{"compound": "CuAgGaAlO4", "space_group": "I-4", "method": "PBEsol+U", "remark": "doubtful: the cell and its end members may not have kept one structure", "excess enthalpy over a mechanical mixture of I4̄ Ag₂GaAlO₄ and I4̄ Cu₂GaAlO₄ [meV/atom]": 19.60}